{"formula": "Sr3ScRhO6", "sg": "R-3c", "case": "neutral Sc vacancy, Sc-rich", "xc": "r2SCAN meta-GGA", "defect formation energy without geometry optimisation [eV]": 11.94, "Δμ_tot [μ_B]": 2.9}
{"formula": "Sc4S", "sg": "#166", "case": "neutral S vacancy (VS), S-rich chemical potentials", "xc": "r2SCAN meta-GGA", "defect formation energy without geometry optimisation [eV]": 4.58, "Δμ_tot [μ_B]": 0.0}
{"formula": "AgCuF3", "sg": "#2", "case": "neutral Ag vacancy (VAg), Wyckoff 2i, x = 0.46, y = 0.01, z = 0.75, silver-rich growth", "xc": "r2SCAN meta-GGA", "defect formation energy without geometry optimisation [eV]": 1.34}